compound; symmetry; system; method; result
LaAuZnAs2; P3m1; -; r2SCAN; wavenumber of the lowest-lying optical phonon at the Brillouin zone centre (negative if imaginary) 46.81 cm^-1
SnSi3CGe3; R3m; -; MACE-MPA-0 (machine-learned potential); wavenumber of the lowest-lying optical phonon at the Brillouin zone centre (negative if imaginary) 51.57 cm^-1
intermetallic NaMgBi; F-43m, cubic; -; AM05; wavenumber of the lowest-lying optical phonon at the Brillouin zone centre (negative if imaginary) 158.8 cm^-1
Rb5InC2O6F2; Pm; -; r2SCAN; "wavenumber of the lowest-lying optical phonon at the Brillouin zone centre (negative if imaginary) -89.84 cm^-1; ⟨ε∞⟩ 2.582; n_avg (long-wavelength limit, mean over directions) 1.607"
BaVNiP2; I-4m2; -; PBEsol; wavenumber of the lowest-lying optical phonon at the Brillouin zone centre (negative if imaginary) 90.63 cm^-1
scandium disilicide; Cmcm, orthorhombic; -; PET-OMAD-S (machine-learned potential); wavenumber of the lowest-lying optical phonon at the Brillouin zone centre (negative if imaginary) 159.1 cm^-1
intermetallic MgIn3; I4/mmm, tetragonal; in the unit cell of TiIn3; AM05; wavenumber of the lowest-lying optical phonon at the Brillouin zone centre (negative if imaginary) 79.24 cm^-1
vanadium diantimonide; I4/mcm, tetragonal; -; SG4; wavenumber of the lowest-lying optical phonon at the Brillouin zone centre (negative if imaginary) 112.7 cm^-1
Zn5Ge (zinc germanide); C2/m, monoclinic; in the unit cell of Pd5Ge; PBEsol; wavenumber of the lowest-lying optical phonon at the Brillouin zone centre (negative if imaginary) -65.78 cm^-1
intermetallic TaNbCo3Cu; R3m, rhombohedral; under biaxial strain of -1.5% in the (0001) plane; HSE06; wavenumber of the lowest-lying optical phonon at the Brillouin zone centre (negative if imaginary) -78.34 cm^-1
Sr2UNiO6 (strontium uranium nickel oxide); Fm-3m, cubic; -; CHGNet 0.3.0 (machine-learned potential); wavenumber of the lowest-lying optical phonon at the Brillouin zone centre (negative if imaginary) -161.2 cm^-1
Na2CuAs (sodium copper arsenide); Cmcm, orthorhombic; uniaxial strain ε = +2% along [001]; r2SCAN; wavenumber of the lowest-lying optical phonon at the Brillouin zone centre (negative if imaginary) 91.38 cm^-1
LiScSn2O6 (lithium scandium tin oxide); R3, rhombohedral; uniaxial strain ε = +2.4% along [0001]; r2SCAN; wavenumber of the lowest-lying optical phonon at the Brillouin zone centre (negative if imaginary) 162.2 cm^-1
HgBeS2 (mercury beryllium sulfide); Cm, monoclinic; -; PET-OMat-S (machine-learned potential); wavenumber of the lowest-lying optical phonon at the Brillouin zone centre (negative if imaginary) 24.56 cm^-1
intermetallic Ni7Ag; Fm-3m, cubic; in the unit cell of Pd7Ag; PBEsol; wavenumber of the lowest-lying optical phonon at the Brillouin zone centre (negative if imaginary) 31.92 cm^-1
ZrTi3Si4 (zirconium titanium silicide); Cm, monoclinic; uniaxial strain ε = -2% along [100]; r2SCAN; wavenumber of the lowest-lying optical phonon at the Brillouin zone centre (negative if imaginary) 157.7 cm^-1